{"compound": "LuFe2SiC", "space_group": "Cmcm", "method": "DFT-r2SCAN", "volume of the unit cell [Å³]": 260.0, "number of atoms in the cell": 20}
{"compound": "MgAg2GeS4", "space_group": "I-4", "method": "DFT-r2SCAN", "cell volume V (Z = 2) [Å³]": 357.9, "volume per atom [Å³]": 22.37}
{"compound": "RbNaPb2SbAs", "space_group": "Cm", "method": "r²SCAN0", "conventional cell volume (24 atoms) [Å³]": 813.4}
{"compound": "Al1 Ga3 P3 Sb1", "space_group": "Pmm2", "method": "DFT-r2SCAN", "unit cell volume [Å³]": 177.9, "number of formula units Z": 1, "volume per atom [Å³]": 22.23}
{"compound": "corundum-type Cr2O3", "method": "MACE-MPA-0 (machine-learned potential)", "unit cell volume (hexagonal axes, Z = 6) [Å³]": 307.6}
{"compound": "Au4 Cu1 In1", "space_group": "F-43m", "method": "DFT (LDA)", "volume of the unit cell [Å³]": 434.2, "number of atoms in the cell": 24}
{"compound": "Cd1 S1 Se1 Te1 Zn2", "space_group": "Cm", "method": "DFT-PBEsol", "cell volume V (24 atoms) [Å³]": 595.8, "volume per atom [Å³]": 24.82}
{"compound": "InGa3N2As2", "space_group": "R3m", "method": "PET-MAD-S 1.6 (machine-learned potential)", "unit cell volume (hexagonal axes, 24 atoms) [Å³]": 425.8}
{"compound": "Co2 Hf1 Mo1 Si2", "space_group": "Pmc21", "method": "DFT-PBE", "conventional cell volume [Å³]": 161.6, "number of atoms in the cell": 12}
{"compound": "Al1 O6 Sn2 Ta1", "space_group": "R-3", "method": "rev-vdW-DF2", "unit cell volume (hexagonal axes) [Å³]": 939.7, "number of atoms in the cell": 60}
{"compound": "Au1 K5 O2 Se1", "space_group": "P4/mmm", "method": "DFT-PBEsol", "cell volume (9 atoms) [Å³]": 249.6}
{"compound": "LiAlF4", "space_group": "C2/c", "method": "r²SCAN+rVV10", "cell volume V (Z = 4) [Å³]": 275.0}
{"compound": "Cd1 K1 P1", "space_group": "Pnma", "method": "HSEsol", "unit-cell volume (Z = 4) [Å³]": 277.3}
{"compound": "Au2 Ge1 Sb1", "space_group": "R-3m", "method": "SevenNet-0 (machine-learned potential)", "remark": "doubtful: it relaxed to a cell whose proportions differ from the given one's by over 8%", "unit-cell volume (hexagonal axes, 12 atoms) [Å³]": 260.3}
{"compound": "Cu1 Pd2 Pt1", "space_group": "Cmcm", "method": "DFT-PBEsol", "volume of the unit cell [Å³]": 223.6, "number of formula units Z": 4}
{"compound": "MnTi2F9", "space_group": "C2/m", "method": "r²SCAN+U", "volume of the unit cell [Å³]": 372.0, "number of atoms in the cell": 24}
{"compound": "Bi1 Ga1 Ge1", "space_group": "R-3m", "method": "DFT (LDA)", "conventional cell volume (hexagonal axes, 18 atoms) [Å³]": 498.7}
{"compound": "Co1 Ga2 Se4", "space_group": "I-42m", "method": "DFT-r2SCAN", "conventional cell volume [Å³]": 332.9, "number of atoms in the cell": 14, "volume per atom [Å³]": 23.78}
{"compound": "Al1 C3 Er3", "space_group": "Pmma", "method": "r²SCAN+rVV10", "volume of the conventional unit cell (Z = 2) [Å³]": 238.3, "volume per atom [Å³]": 17.02}
{"compound": "Zr2SiGe", "space_group": "Pmc21", "method": "DFT-r2SCAN", "conventional cell volume [Å³]": 145.6, "number of formula units Z": 2}
{"compound": "Cl2 Zn1", "space_group": "R-3m", "method": "PET-OMAD-S+D3(BJ) (machine-learned potential)", "cell volume V (hexagonal axes, 9 atoms) [Å³]": 178.7}
{"compound": "Ba1 Sn1 Sr1", "space_group": "F-43m", "method": "DFT-r2SCAN", "conventional cell volume (Z = 4) [Å³]": 558.2}
{"compound": "RuNiSi4", "space_group": "C2/m", "method": "DFT-PBE", "unit-cell volume [Å³]": 336.6, "number of atoms in the cell": 24, "volume per atom [Å³]": 14.02}
{"compound": "P1 Pd8 Zn2", "space_group": "C2/m", "method": "PET-OMat-S (machine-learned potential)", "volume of the unit cell (Z = 2) [Å³]": 332.2}